Sc2CoB6 (space group Pbam) by DFT (r2SCAN) -> second-order elastic constant C11 538 GPa, second-order elastic constant C12 87.8 GPa, second-order elastic constant C13 71.9 GPa, second-order elastic constant C22 530 GPa, second-order elastic constant C23 63.4 GPa, second-order elastic constant C33 373 GPa
HfPd8 (space group #139) by DFT (r2SCAN) -> second-order elastic constant C11 290 GPa, second-order elastic constant C12 104 GPa, second-order elastic constant C13 164 GPa, second-order elastic constant C33 227 GPa, second-order elastic constant C44 90.9 GPa, second-order elastic constant C66 31.0 GPa
alpha-CaCl2·4H2O by r2SCAN+rVV10 -> second-order elastic constant C11 54.6 GPa, second-order elastic constant C12 21.0 GPa, second-order elastic constant C13 14.9 GPa, second-order elastic constant C22 55.0 GPa, second-order elastic constant C23 24.8 GPa, second-order elastic constant C33 58.0 GPa
RbTa(PO4)2 (space group #12) by DFT (r2SCAN) -> second-order elastic constant C46 -16.1 GPa
Mn2ZrTe4 (space group #12) by r2SCAN+rVV10 -> second-order elastic constant C46 0.6 GPa
C16H20CuMo6N6O22 (space group P-1) by r2SCAN+rVV10 -> second-order elastic constant C24 -19.5 GPa, second-order elastic constant C25 9.9 GPa, second-order elastic constant C26 -12.9 GPa, second-order elastic constant C34 -17.3 GPa, second-order elastic constant C35 3.3 GPa, second-order elastic constant C36 -10.7 GPa
Mo2O5 (space group #59) by r2SCAN+U+rVV10 -> second-order elastic constant C11 281 GPa, second-order elastic constant C12 97.7 GPa, second-order elastic constant C13 65.0 GPa, second-order elastic constant C22 270 GPa, second-order elastic constant C23 90.6 GPa, second-order elastic constant C33 137 GPa
Bi2SnS4 (space group #12) by r2SCAN+rVV10 (remark: elastically unstable) -> second-order elastic constant C11 61.2 GPa, second-order elastic constant C12 27.3 GPa, second-order elastic constant C13 23.3 GPa, second-order elastic constant C22 93.5 GPa, second-order elastic constant C23 20.3 GPa, second-order elastic constant C33 69.1 GPa
YRhPdAu (space group Pmmm) by DFT (r2SCAN) -> second-order elastic constant C44 79.3 GPa, second-order elastic constant C55 78.0 GPa, second-order elastic constant C66 74.7 GPa
AgNiF5 (space group C2/c) by r2SCAN+U -> second-order elastic constant C44 4.9 GPa, second-order elastic constant C55 23.3 GPa, second-order elastic constant C66 16.2 GPa, second-order elastic constant C15 -12.8 GPa, second-order elastic constant C25 14.2 GPa, second-order elastic constant C35 -14.5 GPa
LaRh2GeSb (space group #129) by DFT (r2SCAN) -> second-order elastic constant C11 198 GPa, second-order elastic constant C12 82.2 GPa, second-order elastic constant C13 108 GPa, second-order elastic constant C33 194 GPa, second-order elastic constant C44 57.1 GPa, second-order elastic constant C66 25.5 GPa
ordered CuInTe0.5S1.5 (space group #5) by DFT (r2SCAN) -> second-order elastic constant C46 0.4 GPa